Computed values

1. Ga3Pt4Y2 (space group Cmce, No. 64): r2SCAN average Bader charge of Y 1.81 e, average Bader charge of Pt -1.28 e, average Bader charge of Ga 0.50 e
2. VCr3Mg2S8 (space group R-3m, No. 166): r2SCAN average Bader charge of Mg 1.67 e, average Bader charge of Cr 1.43 e, average Bader charge of V 1.57 e, average Bader charge of S -1.15 e
3. Zn3Au2PtHf3 (space group P-62m, No. 189): r2SCAN average Bader charge of Hf 1.80 e, average Bader charge of Pt -1.65 e, average Bader charge of Au -1.97 e, average Bader charge of Zn 0.06 e
4. SnIn3Rb3O8 (space group R-3m, No. 166): r2SCAN average Bader charge of Rb 0.85 e, average Bader charge of In 1.90 e, average Bader charge of Sn 2.45 e, average Bader charge of O -1.33 e
5. MgLa4Si3O13 (space group P6_3, No. 173): r2SCAN average Bader charge of La 2.22 e, average Bader charge of Mg 1.79 e, average Bader charge of Si 3.30 e, average Bader charge of O -1.58 e
6. GeV2S4 (space group C2/m, No. 12): r2SCAN average Bader charge of Ge 0.99 e, average Bader charge of V 1.48 e, average Bader charge of S -0.99 e
7. InAcLi2S4 (space group I-42m, No. 121): r2SCAN average Bader charge of Li 0.89 e, average Bader charge of In 1.34 e, average Bader charge of Ac 2.13 e, average Bader charge of S -1.31 e
8. TiPd2Cu (space group P4/mmm): r2SCAN average Bader charge of Ti 1.56 e, average Bader charge of Pd -0.80 e, average Bader charge of Cu 0.04 e
9. RuMnCuO6 (space group C2/c, No. 15): r²SCAN+U average Bader charge of Cu 1.34 e, average Bader charge of Mn 2.01 e, average Bader charge of Ru 2.22 e, average Bader charge of O -0.93 e
10. Y6SbP3Se2 (space group C2/m, No. 12): r2SCAN average Bader charge of Y 1.80 e, average Bader charge of Sb -1.74 e, average Bader charge of P -2.01 e, average Bader charge of Se -1.50 e
11. AlZn2La2 (space group Cmmm, No. 65): r2SCAN average Bader charge of La 1.18 e, average Bader charge of Zn -0.80 e, average Bader charge of Al -0.78 e
12. Nb4BC2 (space group Cmcm, No. 63): r2SCAN average Bader charge of Nb 1.33 e, average Bader charge of B -1.57 e, average Bader charge of C -1.88 e